Computed values

fergusonite lutetium orthotantalate (C2/c, #15), (010) face by r²SCAN -> adsorption energy of H2O on a metal or metalloid ion -1.01 eV, adsorption energy of NH3 on a metal or metalloid ion -0.97 eV, adsorption energy of H2O on a metal or metalloid ion less that of NH3 -0.04 eV